Compound	Symmetry	System	Theory	Remark	Result	measured
melt-quenched amorphous Al₂O₃–SiO₂–Y₂O₃ (55.4 mol% Al₂O₃, 34.7 mol% SiO₂, 9.9 mol% Y₂O₃)	-	-	r²SCAN+rVV10	a learned potential made the glass	density 3.256 g/cm³; Young's modulus 123.393 GPa; mean coordination of the cations 4.680; mean bond length 1.857 Å; formation energy -3.232 eV/atom	-
Ba6IrAu3	P21/c	-	r²SCAN	-	plasma frequency 1.44 eV; rms Fermi velocity 2.38 ×10⁵ m/s; lowest plasma frequency 1.12 eV; highest plasma frequency 1.77 eV	-
CrMn2FeN	P4/mmm	-	r²SCAN	-	states at the Fermi level per eV per atom of its element (Cr 3d) 0.79; states at the Fermi level per eV per atom of its element (Mn 3d) 0.43; states at the Fermi level per eV per atom of its element (Fe 3d) 1.01; states at the Fermi level per eV per atom of its element (N 2p) 0.13	-
CrMg₃₀O₃₂Zn	P4/mmm	-	r²SCAN+U shifted to the HSE06 gap	-	refractive index at 589 nm (across c) 1.72; refractive index at 589 nm (along c) 1.74	-
Co2GeS4	I-42m	on the lattice of Mn2GeS4	PBEsol+DMFT	-	calculated band gap 1.25 eV	-
Cl₂Mg₂O₅Ti₂	I4/mmm	-	HSE	-	calculated least direct gap 3.89 eV	-
Co₂PdTi	P4/mmm	-	r²SCAN	-	plasma frequency 3.93 eV; rms Fermi velocity 3.94 ×10⁵ m/s; resistivity times mean free path 14.3 ×10⁻¹⁶ Ω m²; lowest plasma frequency 3.86 eV; highest plasma frequency 4.06 eV; resistivity times mean free path along best axis 12.5 ×10⁻¹⁶ Ω m²	-
melt-quenched amorphous SiO₂–Al₂O₃–ZrO₂ (58.5 mol% SiO₂, 17 mol% Al₂O₃, 24.6 mol% ZrO₂)	-	-	r²SCAN+rVV10	a learned potential made the glass	electronic dielectric constant 2.82; static dielectric constant 7.29	-
C₆Sc₃Ta₂W	C2/m	-	r²SCAN	-	interband ε2 (3 eV) 9.8; interband ε2 (5 eV) 10	-
CoGaO₄Yb	R3m	-	r²SCAN+U	-	distance to the next valence band of its spin 0.00 eV	-
O₆PtRb₂Se₂	C2/m	-	r²SCAN+rVV10	-	hole mass (along b) 2.7 m_e	-
TaRe3Be8	P3m1	-	r²SCAN	-	field gradient Vzz (Ta) -7.13 ×10²¹ V/m²; field gradient's asymmetry (Ta) 0.00; quadrupole coupling size (Ta) 547 MHz; highest NQR line (Ta) 117 MHz	-
Be₄P₄Si	P6₃mc	(101̄0) face	r²SCAN	-	surface ionization energy 5.27 eV	-
KHg2-type Al₂Sr	-	-	r²SCAN	-	highest phonon energy 38 meV	-
Sc3ZrIn4	Pmma	-	r²SCAN	-	electrons per atom (filled shells, In 5p) 2.4; band centre from the Fermi level (filled shells, In 5p) -2.67 eV	-
HfO₄Zr	Pc	defect pair of Si on the Hf site and W on the Hf site (Si(Hf)–W(Hf)), chemically ordered alloy	HSE	some electrons of Si_Hf–W_Hf(-3) may be the host's own	net spin moment (charge -3) 1 μB	-
AuNb₆Pt	Pm3̄	-	r²SCAN	-	bulk modulus 205 GPa	-
BNa₃S₃	C2/c	-	r²SCAN	-	mean on site force constant (Na) 35 N/m; mean on site force constant (B) 272 N/m; mean on site force constant (S) 141 N/m	-
BPd₆	C2/c	-	PBEsol+DMFT at 600 K with a fixed double counting	-	magnetic ions' share of the states at the poorer edge of the gap by DMFT, taken as 0 if there is no gap or a wide band sets it 0.00 %	-
Ge₂HfRh₃	P6₃/mmc	(101̄0) face, 3.7 Å thick film	r²SCAN	-	surface energy 1.87 J/m2	-
cubic double perovskite GaO₆SbSr₂	-	-	r²SCAN	-	shear modulus 105 GPa; Young's modulus 261 GPa; Poisson ratio 0.25; density 6.29 g/cm³; hydrostatic bulk modulus 171 GPa; universal anisotropy index 0.10	GaO6SbSr2 (tetragonal, I4/m): density 6.22 g/cm³
AuHRb₂	Cmcm	-	HSE	-	calculated least direct gap 0.57 eV; calculated band gap with spin-orbit coupling 0.62 eV; calculated least direct gap with spin-orbit coupling 0.62 eV	-
La6Si2BiTe3	C2/m	-	r²SCAN+rVV10	-	unscreened plasma energy of free electrons 2.55 eV; least unscreened plasma energy over polarisations 2.38 eV; lowest plasmon 0.67 eV; interband onset 0.69 eV; width of clear window above plasmon 0.02 eV; sunlight absorbed by an opaque piece 65 %	-
As₂Sb₃	R3̄m	-	r²SCAN+rVV10	-	plasma frequency 10.01 eV; rms Fermi velocity 15.0 ×10⁵ m/s; resistivity times mean free path 7.56 ×10⁻¹⁶ Ω m²; lowest plasma frequency 9.99 eV; highest plasma frequency 10.05 eV; resistivity times mean free path along best axis 7.38 ×10⁻¹⁶ Ω m²	-
Hf₇O₁₆W	P1	-	r²SCAN0	-	density 10.33 g/cm³; energy above competing phases 28 meV/atom	-
O₄TiV₂	Imma	-	GGA-PBEsol	without LO-TO splitting	top optical phonon 624 cm-1	-
CdMgTe₂	P3m1	holes in the valence band	r²SCAN + SOC	-	Seebeck coefficient at 900 K (doping 1e+18 per cm³) 642 μV/K; Seebeck coefficient at 900 K (doping 1e+19 per cm³) 445 μV/K; Seebeck coefficient at 900 K (doping 1e+20 per cm³) 256 μV/K; Seebeck coefficient at 900 K (doping 1e+21 per cm³) 96 μV/K	-
Ni₃Sb	Pm3̄m	-	r²SCAN	-	states at the Fermi level per eV per atom of its element (Ni 3d) 0.88; states at the Fermi level per eV per atom of its element (Sb 5s) 0.025; states at the Fermi level per eV per atom of its element (Sb 5p) 0.51	-
B2 CoGa	Pm3̄m	-	r²SCAN	-	chroma C* 6; lightness L* 74; redness a* 0.00; yellowness b* 6; least plasma energy over polarisations 3.57 eV; ratio of the second-greatest to the greatest of the three principal plasma energies 1	-
Pa₂S₆Sr	P3̄1m	-	r²SCAN+rVV10	-	energy of formation -1.92 eV/atom	-
AgP₂PdSr₂	P6̄m2	-	r²SCAN	-	volume 22.7 Å³/atom	-
Al(111)–ζ-Fe2N-structured W₂C(111) interface	-	-	r²SCAN+rVV10	this method failed its lab check	work of separation 3.18 J/m²; work of adhesion (at most twice the metal's surface energy) 2.06 J/m²; contact angle 0 degrees	-